Simulation summary

According to r2SCAN, hexagonal HfZr2O3 [P-62m, #189] has a volume of the conventional unit cell (Z = 2) of 152.4 Å³.

According to r2SCAN, Li2ScBe3Si3 [P-6m2] has a volume of the conventional unit cell of 120.4 Å³ and a number of formula units Z of 1.

At the PBEsol level, tetragonal Sr2Mn2OTe2F2 [I4/mmm, #139] shows a volume of the conventional unit cell (Z = 2) of 346.1 Å³ and a volume per atom of 19.23 Å³.

According to PBEsol, Na4Ag4SeSTe2 [I4mm] has a volume of the conventional unit cell of 540.3 Å³ and a number of atoms in the cell of 24.

At the PBEsol level, orthorhombic HfZr5GaSb2 [Amm2, #38] shows a volume of the conventional unit cell of 381.7 Å³ and a number of atoms in the cell of 18.

According to revTPSS, D022 titanium trialuminide [I4/mmm, #139] has a volume of the conventional unit cell (Z = 2) of 124.4 Å³.

According to rVV10, monoclinic Ta3TeSe5 [Cm, #8] has a volume of the conventional unit cell of 425.8 Å³ and a number of atoms in the cell of 18.

At the r2SCAN level, monoclinic Ce3EuErN5 [Cm, #8] shows a volume of the conventional unit cell of 317.6 Å³ and a number of atoms in the cell of 20.

According to HSE06, tetragonal CsRu2As2 [I4/mmm, #139] has a volume of the conventional unit cell of 245.4 Å³ and a number of atoms in the cell of 10.

At the r2SCAN level, trigonal BaLaAg2Sn2 [P-3m1, #164] shows a volume of the conventional unit cell (Z = 1) of 176.8 Å³ and a volume per atom of 29.47 Å³.

According to r2SCAN, hexagonal dimanganese boride (Mn2B) [P6222, #180] has a volume of the conventional unit cell of 164.9 Å³, a number of formula units Z of 6 and a volume per atom of 9.160 Å³.

According to r2SCAN, MgLa2Y [P4/mmm] has a volume of the conventional unit cell of 133.6 Å³, a number of atoms in the cell of 4 and a volume per atom of 33.40 Å³.

At the vdW-DF3-opt1 level, tetragonal CaCdO2 [P4/mmm, #123] shows a volume of the conventional unit cell (Z = 1) of 52.87 Å³.

According to rVV10, trigonal SrPbCd2O2S2 [P3m1, #156] has a volume of the conventional unit cell of 177.8 Å³ and a number of formula units Z of 1.

According to r2SCAN+D3(BJ), trigonal ZrSnPtS6 [P3m1, #156] has a volume of the conventional unit cell of 192.3 Å³ and a number of atoms in the cell of 9.

At the r2SCAN level, YTaO4 [P-4m2] shows a volume of the conventional unit cell (6 atoms) of 68.34 Å³.